First-principles data

## Na2CN2 [C2/m]
the study of doping limits (r2SCAN, against HSE06's band edges) results
CBM energy minus n-type Fermi-level pinning energy: 0.42 eV
VBM-referenced Fermi energy at the hole-doping limit: 1.23 eV
larger of the doping-limit offsets EC − E_lim(n) and E_lim(p) − EV: 1.23 eV

## Mn3Ge [I4mm]
r2SCAN meta-GGA results
crystallographic density Dx: 7.16 g/cm3

## In4N2PAs [P3m1], neutral In vacancy (next to 3 N), 32-atom cell, from the pure elements
PET-OMat-S (machine-learned potential) results
E_f: 3.62 eV

## TiSiC2 (100) [P-4m2], film thickness 11.1 Å
r2SCAN meta-GGA results
γ_surf: 2.12 J/m2